First-principles data

Task: estimate the r2SCAN result for MgSi4 (I4/m).
Answer: volume of the unit cell 156.2 Å³, number of atoms in the cell 10 and volume per atom 15.62 Å³

Q: What does r2SCAN give for rhombohedral Sr₂ZrPbO₆ (R3) (remark: doubtful)?
A: The cell volume (hexagonal axes) is 429.7 Å³ and the number of formula units Z is 3.

Task: estimate the PET-OMat-S (machine-learned potential) result for Sc3In2Ga3 (P-6m2).
Answer: unit cell volume 173.3 Å³ and number of formula units Z 1

Q: What does r2SCAN give for beta-AlGaO₃?
A: The cell volume V is 201.0 Å³ and the number of atoms in the cell is 20.

Q: What does AM05 give for VWCN (Amm2)?
A: The unit cell volume (16 atoms) is 150.2 Å³.

Q: What does HSE06 give for monoclinic PbZrTi₂O₇ (P2₁/m)?
A: The unit cell volume (Z = 2) is 284.7 Å³.

Task: estimate the OFR2 result for Cu (R-3m).
Answer: cell volume (hexagonal axes) 101.9 Å³ and number of atoms in the cell 9

Task: estimate the r2SCANh result for orthorhombic perovskite TmFeO₃.
Answer: conventional cell volume 216.6 Å³, number of formula units Z 4 and volume per atom 10.83 Å³

Task: estimate the r2SCAN result for cubic perovskite CsCdBr₃ (Pm3̄m).
Answer: cell volume (5 atoms) 170.9 Å³

Q: What does LDA give for orthorhombic AlGa₃AsSb₃ (Pmm2)?
A: The conventional cell volume (8 atoms) is 210.6 Å³.

Task: estimate the LDA result for PbGe3 (P3m1).
Answer: conventional cell volume (Z = 1) 101.6 Å³

Q: What does r2SCAN give for Ni3AuZn2 (P4/mmm)?
A: The volume of the unit cell (6 atoms) is 74.04 Å³.

Q: What does r2SCAN give for LiMgPdSn-type VFeCoSi?
A: The unit cell volume is 177.1 Å³ and the number of atoms in the cell is 16.

Task: estimate the r2SCAN0 result for Rb2HfO3 (Cmcm).
Answer: volume of the conventional unit cell (24 atoms) 459.1 Å³

Task: estimate the r2SCAN result for orthorhombic Al₄ZrGeO₁₀ (Amm2).
Answer: unit cell volume (Z = 2) 335.8 Å³

Task: estimate the r2SCAN+rVV10 result for monoclinic AgHg₂Br₅ (Cm).
Answer: cell volume 470.9 Å³ and number of atoms in the cell 16

Task: estimate the r2SCAN+rVV10 result for trigonal TiPb₂O₆ (P3̄1m).
Answer: volume of the unit cell 110.1 Å³ and number of atoms in the cell 9

Task: estimate the GFN1-xTB (tight binding) result for trigonal PbGe₈Si₃ (P3m1).
Answer: unit-cell volume (12 atoms) 300.6 Å³ and volume per atom 25.05 Å³

Task: estimate the r2SCAN result for rhombohedral Hf₂AuP (R3̄m).
Answer: cell volume V (hexagonal axes) 232.0 Å³ and number of atoms in the cell 12

Task: estimate the HISS result for hexagonal CaTe (P6₃/mmc).
Answer: volume of the conventional unit cell 131.4 Å³ and number of atoms in the cell 4

Task: estimate the WC result for hexagonal MgZnO₂ (P6̄m2).
Answer: unit cell volume 44.94 Å³ and number of formula units Z 1

Q: What does HSE06 give for cubic BaSrTiRuO₆ (F4̄3m)?
A: The unit cell volume is 489.3 Å³ and the number of formula units Z is 4.

Task: estimate the PBEsol result for tetragonal La₂Pd₄Al₃Si (P4̄m2).
Answer: unit cell volume (Z = 1) 188.9 Å³ and volume per atom 18.89 Å³

Q: What does PBEsol give for Co2FePb (Fm-3m)?
A: The unit cell volume (16 atoms) is 217.6 Å³.